intermetallic Y3Fe8Ni (R-3m, No. 166) / r2SCAN / states at the Fermi level per eV per atom of its element (Y 4d) 0.41 / states at the Fermi level per eV per atom of its element (Fe 3d) 0.45 / states at the Fermi level per eV per atom of its element (Ni 3d) 0.20
Ta2Ru5Si (Pbam) / r2SCAN / shear modulus 133 GPa / Young's modulus 345 GPa / Poisson ratio 0.30 / density 13 g/cm³ / hydrostatic bulk modulus 288 GPa / universal anisotropy index 0.51